Compound, Symmetry, Functional, Result
CsLuMo2O8, P-3m1, r2SCAN with spin–orbit coupling, valence-band spin splitting 0.00 meV; valence-band spin-splitting coefficient α 0.00 eV Å; spin-orbit-induced spin splitting in the conduction band 0.00 meV; SOC-induced spin-splitting parameter α (conduction band) 0.00 eV Å
HS2IO8, P21/c, r2SCAN with spin–orbit coupling, valence-band spin splitting 0.00 meV; valence-band spin-splitting coefficient α 0.00 eV Å; spin-orbit-induced spin splitting in the conduction band 0.00 meV; SOC-induced spin-splitting parameter α (conduction band) 0.00 eV Å
CaGeSe2, P4/mmm, r2SCAN with spin–orbit coupling, valence-band spin splitting 0.00 meV; valence-band spin-splitting coefficient α 0.00 eV Å; spin-orbit-induced spin splitting in the conduction band 0.00 meV; SOC-induced spin-splitting parameter α (conduction band) 0.00 eV Å
Sc2Zr5O13, R3, r2SCAN with spin–orbit coupling, valence-band spin splitting 0.00 meV; spin-orbit-induced spin splitting in the conduction band 0.00 meV